VN (vanadium mononitride) (P6₃/mmc, hexagonal)
functional: r²SCAN
volume of the conventional unit cell: 40.64 Å³
number of formula units Z: 2

VNbTaHfC₄ (R3m, rhombohedral)
functional: SevenNet-0 (machine-learned potential)
volume of the conventional unit cell (hexagonal axes): 265.3 Å³
number of formula units Z: 3